compound	symmetry	theory	extinction coefficient k of the film at 248 nm	optical constant n of the film at a wavelength of 248 nm
anti-CdI2-type dititanium oxide	P-3m1	r2SCAN+D4, with independent particles	2.52	1.34